Computed values

DFT (LDA) gives zirconium nitride in P6_3/mmc, No. 194 a unit cell volume of 46.43 Å³ and a number of atoms in the cell of 4.
PET-OMat-S (machine-learned potential) predicts that cadmium ferrite in Imma, No. 74 has a cell volume V of 344.2 Å³ and a number of formula units Z of 4.
OFR2 gives TiCoAl5 in P4/mmm, No. 123 a volume of the conventional unit cell (Z = 1) of 104.6 Å³ and a volume per atom of 14.94 Å³.
SevenNet-l3i5+D3(BJ) (machine-learned potential) gives anhydrous copper nitroprusside (FeCuC5N6O) a volume of the conventional unit cell (28 atoms) of 557.3 Å³.
r2SCAN+U predicts that NiAs-type manganese(II) oxide has a unit cell volume of 44.08 Å³ and a number of atoms in the cell of 4.
DFT-PBEsol predicts that Pt2SiGe in Pmc2_1, No. 26 has a cell volume V (8 atoms) of 124.4 Å³.
PET-OMAD-S+D3(BJ) (machine-learned potential) gives LaPS in Pnma, No. 62 a unit cell volume (Z = 8) of 522.1 Å³ and a volume per atom of 21.76 Å³.
vdW-DF2 gives Y4HfZrP6 in Cmmm, No. 65 a cell volume V of 537.0 Å³, a number of formula units Z of 2 and a volume per atom of 22.37 Å³.